Simulation summary

Formula & Space group & Theory & Average net Bader charge per Y atom [e] & Average net Bader charge per Ni atom [e] & Average net Bader charge per In atom [e] \\
\hline
YNiIn & P-62m & DFT (r2SCAN) & 1.59 & -1.15 & -0.44 \\